DFT results

Task: estimate the r2SCAN result for intermetallic MgNi2Be (P4/mmm, No. 123).
Answer: net magnetic moment μ 0.0 μB per atom

Q: What does r2SCAN give for YTcRhB2 (yttrium technetium rhodium boride) (Fdd2, No. 43)?
A: The net magnetic moment μ is 0.0 μB per atom.

Q: What does r2SCAN give for Y3InC (Pm-3m)?
A: The net magnetic moment μ is 0.0 μB per atom.

Task: estimate the r2SCAN result for La8Pt (Fm-3m).
Answer: net magnetic moment μ 0.2 μB per atom

Task: estimate the r2SCAN result for delafossite AgAlO2 (R-3m).
Answer: net magnetic moment μ 0.0 μB per atom

Q: What does r2SCAN give for sillenite TiBi12O20?
A: The net magnetic moment μ is 0.0 μB per atom.

Task: estimate the r2SCAN result for VMoB3 (vanadium molybdenum boride) (Cmcm, No. 63).
Answer: net magnetic moment μ 0.0 μB per atom

Q: What does HSE06 give for merwinite (MgCa3Si2O8)?
A: The net magnetic moment μ is 0.0 μB per atom.

Task: estimate the r2SCAN result for AgCa2YS4 (silver calcium yttrium sulfide) (P2/m, No. 10).
Answer: net magnetic moment μ 0.0 μB per atom

Q: What does rev-vdW-DF2 give for GeICl (P4mm, No. 99)?
A: The net magnetic moment μ is 0.0 μB per atom.

Q: What does r²SCAN+rVV10 give for Ba3AlS4Cl (Pnma)?
A: The net magnetic moment μ is 0.0 μB per atom.

Q: What does r2SCAN give for LiLuS2 (lithium lutetium sulfide) (R-3m, No. 166)?
A: The net magnetic moment μ is 0.0 μB per atom.

Task: estimate the PBE result for TaTi3C2N2 (R-3m, No. 166).
Answer: net magnetic moment μ 0.0 μB per atom

Task: estimate the r2SCAN result for AuSiAs (R3m).
Answer: net magnetic moment μ 0.0 μB per atom

Q: What does rev-vdW-DF2 give for Hg3S3O4 (R3m, No. 160)?
A: The net magnetic moment μ is 0.0 μB per atom.

Q: What does PBEsol give for AlTaTe (aluminum tantalum telluride) (P4/nmm, No. 129)?
A: The net magnetic moment μ is 0.0 μB per atom.